{"formula": "ScPt2Si", "sg": "Cmcm", "xc": "r²SCAN", "volume [Å³/atom]": 15.9}
{"formula": "ScNiSi", "sg": "P4/nmm", "case": "NSP calculation", "xc": "r²SCAN", "density [g/cm³]": 4.75, "cohesive energy [eV/atom]": 5.27, "states at Fermi level [per eV per atom]": 0.963}
{"formula": "ZrNbGa", "sg": "I4/mmm", "xc": "PBEsol", "calculated band gap [eV]": 0.00}
{"formula": "TiPtAl2", "sg": "P3m1", "xc": "r²SCAN", "lowest optical phonon at the zone centre (negative if imaginary) [cm⁻¹]": 92.99}